GaAl4Sb5 (Imm2) by r²SCAN with spin–orbit coupling (remark: The undoped crystal's own electrons and holes change the coefficient by 10 μV/K or more up to 10¹⁸ per cm³ at 900 K, and the second set's often at heavier doping and lower temperature too. Those values hang on the gap, and on giving electrons and holes the same relaxation time. r2SCAN usually makes a gap too narrow. HSE06 gives these bands a gap of 1.38 eV) => thermoelectric power of the undoped crystal at 900 K with density-of-states scattering 151 μV/K
monoclinic Hf$_2$ZrSe$_6$ (C2/m, no. 12) by r²SCAN with spin–orbit coupling (remark: The undoped crystal's own electrons and holes change the coefficient by 10 μV/K or more up to 10¹⁸ per cm³ at 600 K and up to 10¹⁹ at 900 K, and the second set's often at heavier doping and lower temperature too. Those values hang on the gap, and on giving electrons and holes the same relaxation time. r2SCAN usually makes a gap too narrow. HSE06 gives these bands a gap of 0.77 eV) => thermoelectric power of the undoped crystal at room temperature with density-of-states scattering 574 μV/K, thermoelectric power of the undoped crystal at 600 K with density-of-states scattering 260 μV/K, thermoelectric power of the undoped crystal at 900 K with density-of-states scattering 146 μV/K
tetragonal BaSr$_3$Sb$_2$O (I4mm, no. 107) by HSE06 with spin–orbit coupling => thermoelectric power of the undoped crystal at 600 K with density-of-states scattering -603 μV/K, thermoelectric power of the undoped crystal at 900 K with density-of-states scattering -439 μV/K
MgHg2Se2S (Cmc21) by r²SCAN with spin–orbit coupling (remark: The undoped crystal's own electrons and holes change the coefficient by 10 μV/K or more up to 10¹⁸ per cm³ at 900 K, and the second set's often at heavier doping and lower temperature too. Those values hang on the gap, and on giving electrons and holes the same relaxation time. r2SCAN usually makes a gap too narrow. HSE06 gives these bands a gap of 1.21 eV) => thermoelectric power of the undoped crystal at 600 K with density-of-states scattering -625 μV/K, thermoelectric power of the undoped crystal at 900 K with density-of-states scattering -406 μV/K
monoclinic Ta$_2$PdSe$_2$S$_4$ (C2/m, no. 12) by HSE06 with spin–orbit coupling => thermoelectric power of the undoped crystal at room temperature with density-of-states scattering 76 μV/K, thermoelectric power of the undoped crystal at 600 K with density-of-states scattering 67 μV/K, thermoelectric power of the undoped crystal at 900 K with density-of-states scattering 62 μV/K
monoclinic ordered MgGeAs$_{1.5}$P$_{0.5}$ (C2, no. 5) by HSE06 with spin–orbit coupling => thermoelectric power of the undoped crystal at 900 K with density-of-states scattering -474 μV/K
orthorhombic Ca$_5$Al$_2$P$_6$ (Pbam, no. 55) by HSE06 with spin–orbit coupling => thermoelectric power of the undoped crystal at 600 K with density-of-states scattering -589 μV/K, thermoelectric power of the undoped crystal at 900 K with density-of-states scattering -261 μV/K
orthorhombic CaAgSb (Pnma, no. 62) by r²SCAN with spin–orbit coupling (remark: The undoped crystal's own electrons and holes change the coefficient by 10 μV/K or more up to 10¹⁸ per cm³ at 300 K, up to 10¹⁹ at 600 K and up to 10¹⁹ at 900 K, and the second set's often at heavier doping and lower temperature too. Those values hang on the gap, and on giving electrons and holes the same relaxation time. r2SCAN usually makes a gap too narrow. HSE06 gives these bands a gap of 0.33 eV) => thermoelectric power of the undoped crystal at room temperature with density-of-states scattering 210 μV/K, thermoelectric power of the undoped crystal at 600 K with density-of-states scattering 132 μV/K, thermoelectric power of the undoped crystal at 900 K with density-of-states scattering 100 μV/K
hexagonal YbZnSn (P6$_3$mc, no. 186) by r²SCAN with spin–orbit coupling (remark: The undoped crystal's own electrons and holes change the coefficient by 10 μV/K or more up to 10²¹ per cm³ at 300 K, up to 10²¹ at 600 K and up to 10²¹ at 900 K, and the second set's often at heavier doping and lower temperature too. Those values, of which some even have their sign reversed, hang on the overlap, and on giving electrons and holes the same relaxation time. r2SCAN can close a real gap) => thermoelectric power of the undoped crystal at room temperature with density-of-states scattering -94 μV/K, thermoelectric power of the undoped crystal at 600 K with density-of-states scattering -88 μV/K, thermoelectric power of the undoped crystal at 900 K with density-of-states scattering -71 μV/K
tetragonal Cu$_2$MoSe$_4$ (I$\bar{4}$2m, no. 121) by HSE06 with spin–orbit coupling => thermoelectric power of the undoped crystal at 900 K with density-of-states scattering 664 μV/K
orthorhombic HfTe$_5$ (hafnium pentatelluride) (Cmcm, no. 63) by HSE06 with spin–orbit coupling => thermoelectric power of the undoped crystal at room temperature with density-of-states scattering 72 μV/K, thermoelectric power of the undoped crystal at 600 K with density-of-states scattering 52 μV/K, thermoelectric power of the undoped crystal at 900 K with density-of-states scattering 61 μV/K
cubic TbBi (terbium bismuthide) (Fm$\bar{3}$m, no. 225) by r²SCAN with spin–orbit coupling (remark: The undoped crystal's own electrons and holes change the coefficient by 10 μV/K or more up to 10²¹ per cm³ at 300 K, up to 10²¹ at 600 K and up to 10²¹ at 900 K, and the second set's often at heavier doping and lower temperature too. Those values, of which some even have their sign reversed, hang on the overlap, and on giving electrons and holes the same relaxation time. r2SCAN can close a real gap. In the DFT code and without spin-orbit coupling, HSE06 gives these bands no gap) => thermoelectric power of the undoped crystal at room temperature with density-of-states scattering 0 μV/K, thermoelectric power of the undoped crystal at 600 K with density-of-states scattering 1 μV/K, thermoelectric power of the undoped crystal at 900 K with density-of-states scattering 1 μV/K